Crystal, Symmetry, Functional, Bulk modulus [GPa]
antiperovskite Mn4N, Pm-3m, r2SCAN, 136
BaAsO₃, Fm3̄m, PBEsol, 149
ZrSiAs2, Pm, r2SCAN, 108
cubic barium zirconium oxide, -, r2SCAN+rVV10, 168
strontium aluminum titanium sulfide (Sr₂AlTiS₅), Cmc2₁, r2SCAN, 53
Sr2NiRhO6, P21/c, r2SCAN+U, 147
ZnPdTeO₆, P3̄1c, r2SCAN, 148
MnAgAu, I4mm, r2SCAN, 113
Sr₄PtCu₃ intermetallic, Pmm2, r2SCAN, 34
manganese aluminum germanide (Mn₃Al₂Ge), Cmmm, r2SCAN, 104
Ag₆AuBi intermetallic, P6̄m2, r2SCAN, 93
Sc₆Si₂GeSe₃, C2/m, PBEsol, 82